LuZnGa3 (I4mm) by DFT (PBEsol) (remark: doubtful) → ħω_p,c 3.950 eV
Zr5Ga2Ge (I4/mcm) by DFT (r2SCAN) → enthalpy of formation -0.64 eV per atom
PuIr2Si2 (P4/nmm), +2.25% uniaxial strain along [110] by DFT (PBEsol) (remark: not the ground state) → N(E) within ~0.2 eV of E_F 2.119 states/eV per atom, spin polarisation in the vicinity of the Fermi level 76.96 %, maximum local spin moment 4.768 μ_B, strain-induced change in total energy 4.580 meV per atom, tension-positive uniaxial stress 3.782 GPa
LiMgCuSn (F-43m) by HISS → bulk elastic modulus 61 GPa